Computed values

palladium selenate in C2/c
functional: HSE06+BSE
excitation energy of the lowest-lying bright excitonic state: 2.909 eV